DFT (r2SCAN) gives tetragonal CaMg₈Al₄ (I4/mmm, #139) a convex hull distance ΔE_hull of 22 meV per atom, a cohesion energy of 2.39 eV atom⁻¹, a N(EF) of 0.40 per eV per atom, a bare electronic specific heat coefficient γ of 12.2 mJ/(mol K²) and a theoretical density of 2.03 g/cc.

r²SCAN+rVV10 gives In3Te2Se (I4/mmm) a convex hull distance ΔE_hull of 76 meV per atom, a cohesion energy of 3.04 eV atom⁻¹, a N(EF) of 0.47 per eV per atom, a bare electronic specific heat coefficient γ of 6.60 mJ/(mol K²), a theoretical density of 6.68 g/cc and a DFT+SOC formation energy of -0.429 eV atom⁻¹.

r²SCAN+rVV10 gives tetragonal SrSbSe₂F (P4/nmm, #129) a convex hull distance ΔE_hull of 0.0 meV per atom, a cohesion energy of 4.12 eV atom⁻¹, a N(EF) of 0.005 per eV per atom, a bare electronic specific heat coefficient γ of 0.065 mJ/(mol K²), a theoretical density of 5.38 g/cc and a DFT+SOC formation energy of -1.911 eV atom⁻¹.

When BiPtTe (maslovite, Pa-3) is measured, the density is 11.81 g/cm³ (calculated from X-ray cell). r²SCAN+rVV10 predicts that BiPtTe (P21/m) has a convex hull distance ΔE_hull of 29 meV per atom, a cohesion energy of 4.06 eV atom⁻¹, a N(EF) of 0.44 per eV per atom, a bare electronic specific heat coefficient γ of 3.09 mJ/(mol K²), a theoretical density of 11.36 g/cc and a DFT+SOC formation energy of -0.305 eV atom⁻¹.

DFT (r2SCAN) gives hexagonal Zr₂PdGa₃ (P6₃/mmc, #194) a convex hull distance ΔE_hull of 35 meV per atom, a cohesion energy of 4.69 eV atom⁻¹, a N(EF) of 0.42 per eV per atom, a bare electronic specific heat coefficient γ of 5.94 mJ/(mol K²) and a theoretical density of 8.12 g/cc.

DFT (r2SCAN) gives triclinic MnNi₄Zn₇ (P1̄, #2) a convex hull distance ΔE_hull of 99 meV per atom, a cohesion energy of 2.81 eV atom⁻¹, a N(EF) of 0.46 per eV per atom, a bare electronic specific heat coefficient γ of 13.2 mJ/(mol K²) and a theoretical density of 8.34 g/cc.

DFT (r2SCAN) predicts that CuZn3 (P63/mmc) has a convex hull distance ΔE_hull of 0.0 meV per atom, a cohesion energy of 2.17 eV atom⁻¹, a N(EF) of 0.20 per eV per atom, a bare electronic specific heat coefficient γ of 1.88 mJ/(mol K²) and a theoretical density of 8.22 g/cc.

r²SCAN+U gives TlAcMn2O6 (Imm2) a convex hull distance ΔE_hull of 55 meV per atom, a N(EF) of 0.18 per eV per atom, a bare electronic specific heat coefficient γ of 4.3 mJ/(mol K²), a theoretical density of 8.82 g/cc and a DFT+SOC formation energy of -2.177 eV atom⁻¹.

DFT (r2SCAN) predicts that cubic MoMn₃N (Pm3̄m, #221) has a convex hull distance ΔE_hull of 196 meV per atom, a cohesion energy of 4.13 eV atom⁻¹, a N(EF) of 0.49 per eV per atom, a bare electronic specific heat coefficient γ of 5.75 mJ/(mol K²) and a theoretical density of 7.55 g/cc.

DFT (r2SCAN) predicts that cubic Zr₄BN₃ (Pm3̄m, #221) has a convex hull distance ΔE_hull of 21 meV per atom, a cohesion energy of 7.08 eV atom⁻¹, a N(EF) of 0.30 per eV per atom, a bare electronic specific heat coefficient γ of 5.60 mJ/(mol K²) and a theoretical density of 6.87 g/cc.

DFT (r2SCAN) predicts that cubic Y₂Rh₆C (Fm3̄m, #225) has a convex hull distance ΔE_hull of 0.0 meV per atom, a cohesion energy of 6.00 eV atom⁻¹, a N(EF) of 0.68 per eV per atom, a bare electronic specific heat coefficient γ of 14.49 mJ/(mol K²) and a theoretical density of 9.95 g/cc.

DFT (r2SCAN) predicts that tetragonal TiSnAs (P4/nmm, #129) has a convex hull distance ΔE_hull of 142 meV per atom, a cohesion energy of 4.17 eV atom⁻¹, a N(EF) of 0.58 per eV per atom, a bare electronic specific heat coefficient γ of 4.11 mJ/(mol K²), a theoretical density of 6.38 g/cc and a DFT+SOC formation energy of -0.565 eV atom⁻¹.

r²SCAN+rVV10 predicts that monoclinic MnMo₆Te₆ (C2/m, #12) has a convex hull distance ΔE_hull of 0.0 meV per atom, a cohesion energy of 4.49 eV atom⁻¹, a N(EF) of 0.12 per eV per atom, a bare electronic specific heat coefficient γ of 3.5 mJ/(mol K²), a theoretical density of 7.16 g/cc and a DFT+SOC formation energy of -0.286 eV atom⁻¹.

DFT (r2SCAN) gives Ti2RhGa3 (P63/mmc) a convex hull distance ΔE_hull of 27 meV per atom, a cohesion energy of 4.52 eV atom⁻¹, a N(EF) of 0.46 per eV per atom, a bare electronic specific heat coefficient γ of 6.48 mJ/(mol K²) and a theoretical density of 7.36 g/cc.

DFT (r2SCAN) gives tetragonal CaMgP (I4/mmm, #139) a convex hull distance ΔE_hull of 52 meV per atom, a cohesion energy of 3.38 eV atom⁻¹, a N(EF) of 0.09 per eV per atom, a bare electronic specific heat coefficient γ of 0.63 mJ/(mol K²) and a theoretical density of 2.49 g/cc.

DFT (r2SCAN) predicts that Mg2Ag5In2 (Amm2) has a convex hull distance ΔE_hull of 53 meV per atom, a cohesion energy of 2.60 eV atom⁻¹, a N(EF) of 0.17 per eV per atom, a bare electronic specific heat coefficient γ of 3.51 mJ/(mol K²) and a theoretical density of 8.05 g/cc.

DFT (r2SCAN) predicts that monoclinic La₅Y₂In₄ (P2/m, #10) has a convex hull distance ΔE_hull of 94 meV per atom, a cohesion energy of 3.85 eV atom⁻¹, a N(EF) of 0.82 per eV per atom, a bare electronic specific heat coefficient γ of 21.3 mJ/(mol K²) and a theoretical density of 6.52 g/cc.

DFT (r2SCAN) predicts that orthorhombic V₄WRu (Cmmm, #65) has a convex hull distance ΔE_hull of 9 meV per atom, a cohesion energy of 5.74 eV atom⁻¹, a N(EF) of 0.46 per eV per atom, a bare electronic specific heat coefficient γ of 6.60 mJ/(mol K²), a theoretical density of 9.95 g/cc and a DFT+SOC formation energy of -0.247 eV atom⁻¹.

r²SCAN+rVV10 gives monoclinic Tl₅USe₄ (C2/m, #12) a convex hull distance ΔE_hull of 41 meV per atom, a cohesion energy of 3.59 eV atom⁻¹, a N(EF) of 0.23 per eV per atom, a bare electronic specific heat coefficient γ of 5.5 mJ/(mol K²), a theoretical density of 8.62 g/cc and a DFT+SOC formation energy of -0.673 eV atom⁻¹.

DFT (r2SCAN) gives orthorhombic Ca₂IrPtAl₄ (Amm2, #38) a convex hull distance ΔE_hull of 19 meV per atom, a cohesion energy of 4.77 eV atom⁻¹, a N(EF) of 0.44 per eV per atom, a bare electronic specific heat coefficient γ of 8.24 mJ/(mol K²), a theoretical density of 5.95 g/cc and a DFT+SOC formation energy of -0.844 eV atom⁻¹.

DFT (r2SCAN) gives tetragonal LaNiPdSnSb (P4/nmm, #129) a convex hull distance ΔE_hull of 21 meV per atom, a cohesion energy of 4.53 eV atom⁻¹, a N(EF) of 0.42 per eV per atom, a bare electronic specific heat coefficient γ of 4.95 mJ/(mol K²), a theoretical density of 8.43 g/cc and a DFT+SOC formation energy of -0.829 eV atom⁻¹.

DFT (r2SCAN) predicts that Rh2PtGe4 (C2/m) has a convex hull distance ΔE_hull of 65 meV per atom, a cohesion energy of 5.01 eV atom⁻¹, a N(EF) of 0.33 per eV per atom, a bare electronic specific heat coefficient γ of 5.46 mJ/(mol K²), a theoretical density of 9.99 g/cc and a DFT+SOC formation energy of -0.415 eV atom⁻¹.

DFT (r2SCAN) gives hexagonal ScNi₅ (P6/mmm, #191) a convex hull distance ΔE_hull of 14 meV per atom, a cohesion energy of 4.81 eV atom⁻¹, a N(EF) of 0.71 per eV per atom, a bare electronic specific heat coefficient γ of 10.08 mJ/(mol K²) and a theoretical density of 7.50 g/cc.

DFT (r2SCAN) gives rhombohedral Sr₂Au₆GaSi (R3̄m, #166) a convex hull distance ΔE_hull of 76 meV per atom, a cohesion energy of 3.70 eV atom⁻¹, a N(EF) of 0.30 per eV per atom, a bare electronic specific heat coefficient γ of 7.2 mJ/(mol K²), a theoretical density of 10.61 g/cc and a DFT+SOC formation energy of -0.539 eV atom⁻¹.

Measurements on La2GeS5 (monoclinic, P21/c) find a density of 4.45 g/cm³. DFT (r2SCAN) gives orthorhombic La₂GeS₅ (Pbam, #55) a convex hull distance ΔE_hull of 120 meV per atom, a cohesion energy of 4.96 eV atom⁻¹, a N(EF) of 0.04 per eV per atom, a bare electronic specific heat coefficient γ of 0.80 mJ/(mol K²) and a theoretical density of 4.85 g/cc.

DFT (r2SCAN) predicts that cubic Ca₄CuIn₁₂ (Im3̄m, #229) has a convex hull distance ΔE_hull of 54 meV per atom, a cohesion energy of 2.79 eV atom⁻¹, a N(EF) of 0.44 per eV per atom, a bare electronic specific heat coefficient γ of 17.7 mJ/(mol K²) and a theoretical density of 6.26 g/cc.

DFT (r2SCAN) gives tetragonal La₂CuZn₄Al₃ (P4̄m2, #115) a convex hull distance ΔE_hull of 56 meV per atom, a cohesion energy of 3.25 eV atom⁻¹, a N(EF) of 0.46 per eV per atom, a bare electronic specific heat coefficient γ of 10.7 mJ/(mol K²) and a theoretical density of 5.80 g/cc.

DFT (r2SCAN) predicts that orthorhombic SrCaCuAs₂ (Cmc2₁, #36) has a convex hull distance ΔE_hull of 92 meV per atom, a cohesion energy of 3.70 eV atom⁻¹, a N(EF) of 0.56 per eV per atom, a bare electronic specific heat coefficient γ of 6.65 mJ/(mol K²) and a theoretical density of 4.65 g/cc.

DFT (r2SCAN) gives tetragonal Hf₂Ni₂Sn (P4/mbm, #127) a convex hull distance ΔE_hull of 41 meV per atom, a cohesion energy of 5.63 eV atom⁻¹, a N(EF) of 0.37 per eV per atom, a bare electronic specific heat coefficient γ of 4.40 mJ/(mol K²), a theoretical density of 11.82 g/cc and a DFT+SOC formation energy of -0.570 eV atom⁻¹.

DFT (r2SCAN) predicts that tetragonal Co₄Ni₄Ir (I4/mmm, #139) has a convex hull distance ΔE_hull of 26 meV per atom, a cohesion energy of 4.96 eV atom⁻¹, a N(EF) of 1.01 per eV per atom, a bare electronic specific heat coefficient γ of 21.42 mJ/(mol K²), a theoretical density of 11.01 g/cc and a DFT+SOC formation energy of 0.002 eV atom⁻¹.

DFT (r2SCAN) predicts that tetragonal ZrTi₂Au (P4₂/mmc, #131) has a convex hull distance ΔE_hull of 52 meV per atom, a cohesion energy of 4.95 eV atom⁻¹, a N(EF) of 0.84 per eV per atom, a bare electronic specific heat coefficient γ of 7.88 mJ/(mol K²), a theoretical density of 8.81 g/cc and a DFT+SOC formation energy of -0.365 eV atom⁻¹.

DFT (r2SCAN) gives tetragonal CoNiZn₂ (P4/mmm, #123) a convex hull distance ΔE_hull of 79 meV per atom, a cohesion energy of 3.17 eV atom⁻¹, a N(EF) of 0.38 per eV per atom, a bare electronic specific heat coefficient γ of 3.56 mJ/(mol K²) and a theoretical density of 8.79 g/cc.